Calculated properties

Task: estimate the r²SCAN result for Bi1 Cu2 O6 P1 (Pnma, No. 62).
Answer: phonon free energy Fph(50 K) 73 meV per atom, phonon free energy Fph(100 K) 71 meV per atom, phonon free energy Fph(200 K) 61 meV per atom, phonon free energy Fph(298 K) 43 meV per atom, phonon free energy Fph(600 K) -45 meV per atom and phonon free energy Fph(1000 K) -216 meV per atom

Task: estimate the r2SCAN+U result for Mn1 O13 Te6 (R-3, No. 148).
Answer: phonon free energy Fph(50 K) 59 meV per atom, phonon free energy Fph(100 K) 57 meV per atom, phonon free energy Fph(200 K) 45 meV per atom, phonon free energy Fph(298 K) 24 meV per atom, phonon free energy Fph(600 K) -76 meV per atom and phonon free energy Fph(1000 K) -264 meV per atom

Task: estimate the r²SCAN result for the copper magnesium oxide CuMgO2 (I4_1/amd, No. 141).
Answer: phonon free energy Fph(50 K) 65 meV per atom, phonon free energy Fph(100 K) 64 meV per atom, phonon free energy Fph(200 K) 57 meV per atom, phonon free energy Fph(298 K) 43 meV per atom, phonon free energy Fph(600 K) -38 meV per atom and phonon free energy Fph(1000 K) -201 meV per atom

Task: estimate the r²SCAN result for Au1 La1 O1 Se1 (Cmme, No. 67).
Answer: phonon free energy Fph(50 K) 31 meV per atom, phonon free energy Fph(100 K) 26 meV per atom, phonon free energy Fph(200 K) 3 meV per atom, phonon free energy Fph(298 K) -30 meV per atom, phonon free energy Fph(600 K) -174 meV per atom and phonon free energy Fph(1000 K) -423 meV per atom

Q: What does r²SCAN give for B4 Ba1 O7 (Pmn2_1, No. 31)?
A: The phonon free energy Fph(50 K) is 117 meV per atom, the phonon free energy Fph(100 K) is 116 meV per atom, the phonon free energy Fph(200 K) is 112 meV per atom, the phonon free energy Fph(298 K) is 104 meV per atom, the phonon free energy Fph(600 K) is 52 meV per atom and the phonon free energy Fph(1000 K) is -65 meV per atom.

Task: estimate the r²SCAN result for B5 Ba1 K1 O9 (P2_1/c, No. 14).
Answer: phonon free energy Fph(50 K) 113 meV per atom, phonon free energy Fph(100 K) 111 meV per atom, phonon free energy Fph(200 K) 104 meV per atom, phonon free energy Fph(298 K) 91 meV per atom, phonon free energy Fph(600 K) 25 meV per atom and phonon free energy Fph(1000 K) -110 meV per atom

Q: What does r2SCAN+rVV10 give for the barium gallium tin arsenide Ba2GaSnAs (P2_1/m, No. 11)?
A: The phonon free energy Fph(50 K) is 18 meV per atom, the phonon free energy Fph(100 K) is 10 meV per atom, the phonon free energy Fph(200 K) is -20 meV per atom, the phonon free energy Fph(298 K) is -62 meV per atom, the phonon free energy Fph(600 K) is -234 meV per atom and the phonon free energy Fph(1000 K) is -523 meV per atom.

Task: estimate the r2SCAN+U result for CaV4O10 (Pmm2).
Answer: phonon free energy Fph(50 K) 75 meV per atom, phonon free energy Fph(100 K) 74 meV per atom, phonon free energy Fph(200 K) 66 meV per atom, phonon free energy Fph(298 K) 50 meV per atom, phonon free energy Fph(600 K) -31 meV per atom and phonon free energy Fph(1000 K) -192 meV per atom